First-principles data

r2SCAN run on 4H-SiC, at 600 K finished: cubic anharmonic force as a percentage of the harmonic force at classical thermal displacements = 14, 100 × τ_4ph⁻¹/τ_total⁻¹ for heat-carrying modes = 3, percentage of lattice thermal conductivity from wave-like tunnelling = 0.00
r²SCAN+rVV10 run on wurtz-stannite AgCd₂GaSe₄, at 300 K finished: cubic anharmonic force as a percentage of the harmonic force at classical thermal displacements = 23, 100 × τ_4ph⁻¹/τ_total⁻¹ for heat-carrying modes = 29, percentage of lattice thermal conductivity from wave-like tunnelling = 10
r2SCAN run on Sc₂O₂(SeO₃) in P2₁/c, at 600 K finished: cubic anharmonic force as a percentage of the harmonic force at classical thermal displacements = 22, 100 × τ_4ph⁻¹/τ_total⁻¹ for heat-carrying modes = 24, percentage of lattice thermal conductivity from wave-like tunnelling = 35
r2SCAN run on La₂Hf₂O₅S₂ in I4/mmm, at 600 K finished: cubic anharmonic force as a percentage of the harmonic force at classical thermal displacements = 21, 100 × τ_4ph⁻¹/τ_total⁻¹ for heat-carrying modes = 10, percentage of lattice thermal conductivity from wave-like tunnelling = 7
r2SCAN run on Cu2O3 in Fdd2, at 300 K finished: cubic anharmonic force as a percentage of the harmonic force at classical thermal displacements = 15, 100 × τ_4ph⁻¹/τ_total⁻¹ for heat-carrying modes = 4, percentage of lattice thermal conductivity from wave-like tunnelling = 2
r2SCAN run on Sr2InSbO6 in P21/c, at 300 K finished: cubic anharmonic force as a percentage of the harmonic force at classical thermal displacements = 15, 100 × τ_4ph⁻¹/τ_total⁻¹ for heat-carrying modes = 10, percentage of lattice thermal conductivity from wave-like tunnelling = 12
r2SCAN run on Nb₂C in P3̄m1, at 300 K finished: cubic anharmonic force as a percentage of the harmonic force at classical thermal displacements = 11, 100 × τ_4ph⁻¹/τ_total⁻¹ for heat-carrying modes = 9, percentage of lattice thermal conductivity from wave-like tunnelling = 0.00
r2SCAN run on β-MoB₂, at 300 K finished: cubic anharmonic force as a percentage of the harmonic force at classical thermal displacements = 13, 100 × τ_4ph⁻¹/τ_total⁻¹ for heat-carrying modes = 1, percentage of lattice thermal conductivity from wave-like tunnelling = 0.00
r2SCAN run on SrPtRuO6 in P312, at 600 K finished: cubic anharmonic force as a percentage of the harmonic force at classical thermal displacements = 23, 100 × τ_4ph⁻¹/τ_total⁻¹ for heat-carrying modes = 11, percentage of lattice thermal conductivity from wave-like tunnelling = 12
r2SCAN run on Zr3Pt4Sb4 in I-42m, at 300 K finished: cubic anharmonic force as a percentage of the harmonic force at classical thermal displacements = 14, 100 × τ_4ph⁻¹/τ_total⁻¹ for heat-carrying modes = 3, percentage of lattice thermal conductivity from wave-like tunnelling = 1
r²SCAN+rVV10 run on Rb₂Te₅ in C2/m, at 300 K finished: cubic anharmonic force as a percentage of the harmonic force at classical thermal displacements = 27, 100 × τ_4ph⁻¹/τ_total⁻¹ for heat-carrying modes = 13, percentage of lattice thermal conductivity from wave-like tunnelling = 13
r²SCAN+rVV10 run on KDy2Cl7 in P21/c, at 300 K finished: cubic anharmonic force as a percentage of the harmonic force at classical thermal displacements = 20, 100 × τ_4ph⁻¹/τ_total⁻¹ for heat-carrying modes = 26, percentage of lattice thermal conductivity from wave-like tunnelling = 51
r2SCAN run on Ba₂B₂O₅ in P1̄, at 300 K finished: cubic anharmonic force as a percentage of the harmonic force at classical thermal displacements = 14, 100 × τ_4ph⁻¹/τ_total⁻¹ for heat-carrying modes = 21, percentage of lattice thermal conductivity from wave-like tunnelling = 22
r2SCAN run on TaNbO₂N₂ in C2/m, at 600 K finished: cubic anharmonic force as a percentage of the harmonic force at classical thermal displacements = 19, 100 × τ_4ph⁻¹/τ_total⁻¹ for heat-carrying modes = 14, percentage of lattice thermal conductivity from wave-like tunnelling = 17
r2SCAN run on Ti2InN in P63/mmc, at 600 K finished: cubic anharmonic force as a percentage of the harmonic force at classical thermal displacements = 20, 100 × τ_4ph⁻¹/τ_total⁻¹ for heat-carrying modes = 11, percentage of lattice thermal conductivity from wave-like tunnelling = 1
r²SCAN+rVV10 run on ZrSe₃ in P2₁/m, at 600 K finished: cubic anharmonic force as a percentage of the harmonic force at classical thermal displacements = 25, 100 × τ_4ph⁻¹/τ_total⁻¹ for heat-carrying modes = 18, percentage of lattice thermal conductivity from wave-like tunnelling = 6
r²SCAN+U run on LiMn(CO₃)₂ in P1̄, at 300 K finished: cubic anharmonic force as a percentage of the harmonic force at classical thermal displacements = 13, 100 × τ_4ph⁻¹/τ_total⁻¹ for heat-carrying modes = 19
r2SCAN run on Cu₃Nb₂O₈ in P1̄, at 600 K finished: cubic anharmonic force as a percentage of the harmonic force at classical thermal displacements = 23, 100 × τ_4ph⁻¹/τ_total⁻¹ for heat-carrying modes = 12, percentage of lattice thermal conductivity from wave-like tunnelling = 18
r2SCAN run on M'-type DyTaO₄, at 600 K finished: cubic anharmonic force as a percentage of the harmonic force at classical thermal displacements = 20, 100 × τ_4ph⁻¹/τ_total⁻¹ for heat-carrying modes = 9, percentage of lattice thermal conductivity from wave-like tunnelling = 14
r2SCAN run on MgSc₂O₄ in Fd3̄m, at 600 K finished: cubic anharmonic force as a percentage of the harmonic force at classical thermal displacements = 20, 100 × τ_4ph⁻¹/τ_total⁻¹ for heat-carrying modes = 7, percentage of lattice thermal conductivity from wave-like tunnelling = 8
r2SCAN run on MgAs2 in I4122, at 300 K finished: cubic anharmonic force as a percentage of the harmonic force at classical thermal displacements = 18, 100 × τ_4ph⁻¹/τ_total⁻¹ for heat-carrying modes = 8, percentage of lattice thermal conductivity from wave-like tunnelling = 1
r2SCAN run on MgPdF₆ in R3̄, at 600 K finished: cubic anharmonic force as a percentage of the harmonic force at classical thermal displacements = 23, 100 × τ_4ph⁻¹/τ_total⁻¹ for heat-carrying modes = 16, percentage of lattice thermal conductivity from wave-like tunnelling = 10
r2SCAN run on Li₆UO₆ in R3̄m, at 600 K finished: cubic anharmonic force as a percentage of the harmonic force at classical thermal displacements = 22, 100 × τ_4ph⁻¹/τ_total⁻¹ for heat-carrying modes = 11, percentage of lattice thermal conductivity from wave-like tunnelling = 14
r²SCAN+U run on MgMn₂WO₆ in P2₁/c, at 300 K finished: cubic anharmonic force as a percentage of the harmonic force at classical thermal displacements = 16, 100 × τ_4ph⁻¹/τ_total⁻¹ for heat-carrying modes = 21, percentage of lattice thermal conductivity from wave-like tunnelling = 26
r2SCAN run on SrIn2SnO6 in R-3, at 600 K finished: cubic anharmonic force as a percentage of the harmonic force at classical thermal displacements = 23, 100 × τ_4ph⁻¹/τ_total⁻¹ for heat-carrying modes = 8, percentage of lattice thermal conductivity from wave-like tunnelling = 8
r²SCAN+U run on Mn₂FeGaO₆ in P1, at 300 K finished: cubic anharmonic force as a percentage of the harmonic force at classical thermal displacements = 16, 100 × τ_4ph⁻¹/τ_total⁻¹ for heat-carrying modes = 6, percentage of lattice thermal conductivity from wave-like tunnelling = 6
r²SCAN+rVV10 run on YCuMnTe₃ in Cmcm, at 300 K finished: cubic anharmonic force as a percentage of the harmonic force at classical thermal displacements = 22, 100 × τ_4ph⁻¹/τ_total⁻¹ for heat-carrying modes = 9, percentage of lattice thermal conductivity from wave-like tunnelling = 7
r²SCAN+rVV10 run on KSnAs in P63mc, at 600 K finished: cubic anharmonic force as a percentage of the harmonic force at classical thermal displacements = 28, 100 × τ_4ph⁻¹/τ_total⁻¹ for heat-carrying modes = 20, percentage of lattice thermal conductivity from wave-like tunnelling = 6
r²SCAN+U run on Sr6YMn(BO3)6 in P-1, at 300 K finished: cubic anharmonic force as a percentage of the harmonic force at classical thermal displacements = 14, 100 × τ_4ph⁻¹/τ_total⁻¹ for heat-carrying modes = 8, percentage of lattice thermal conductivity from wave-like tunnelling = 20
r2SCAN run on GdVO₄ in P4/nbm, at 600 K finished: cubic anharmonic force as a percentage of the harmonic force at classical thermal displacements = 21, 100 × τ_4ph⁻¹/τ_total⁻¹ for heat-carrying modes = 7, percentage of lattice thermal conductivity from wave-like tunnelling = 15
r2SCAN run on Ca₅N₂S₂ in C2/m, at 300 K finished: cubic anharmonic force as a percentage of the harmonic force at classical thermal displacements = 16, 100 × τ_4ph⁻¹/τ_total⁻¹ for heat-carrying modes = 11, percentage of lattice thermal conductivity from wave-like tunnelling = 10
r²SCAN+rVV10 run on CuGeS₃ in P2₁/m, at 300 K finished: cubic anharmonic force as a percentage of the harmonic force at classical thermal displacements = 19, 100 × τ_4ph⁻¹/τ_total⁻¹ for heat-carrying modes = 11, percentage of lattice thermal conductivity from wave-like tunnelling = 2